Calculated properties

We ran r2SCAN+D3(BJ) on P2S [No. 12] and found that its conventional cell volume (Z = 4) is 262.7 Å³. We ran r2SCAN on lithium monosilicide [No. 88] and found that its volume of the unit cell is 497.9 Å³, its number of atoms in the cell is 32 and its volume per atom is 15.56 Å³. When Al3InN4 [Cm] is calculated with r2SCAN, the cell volume V is 185.8 Å³, the number of atoms in the cell is 16 and the volume per atom is 11.61 Å³. When NbO2 [I41/a] is calculated with MACE-MPA-0 (machine-learned potential), the cell volume V (48 atoms) is 585.8 Å³. When double hexagonal close-packed lanthanum is calculated with r2SCAN, the volume of the conventional unit cell (4 atoms) is 149.1 Å³. When lithium hydroxide [No. 129] is calculated with r2SCAN+D4, the volume of the conventional unit cell is 50.37 Å³, the number of formula units Z is 2 and the volume per atom is 8.395 Å³. We ran HISS on V2Au [No. 2] and found that its unit cell volume is 86.35 Å³ and its number of atoms in the cell is 6. We ran LDA on TaVO5 [No. 6] and found that its unit cell volume is 83.41 Å³ and its number of atoms in the cell is 7. We ran PBEsol on In4GaN4As [I-4m2] and found that its conventional cell volume is 332.4 Å³, its number of formula units Z is 2 and its volume per atom is 16.62 Å³. When Hf3Zr5N8 [No. 156] is calculated with LDA, the cell volume V is 182.5 Å³, the number of formula units Z is 1 and the volume per atom is 11.41 Å³. We ran MACE-MPA-0 (machine-learned potential) on cubic perovskite calcium tin oxide [No. 221] and found that its unit cell volume is 67.30 Å³ and its number of atoms in the cell is 5. We ran r2SCAN on TiW4C5 [No. 166] and found that its cell volume V (hexagonal axes, 30 atoms) is 307.2 Å³.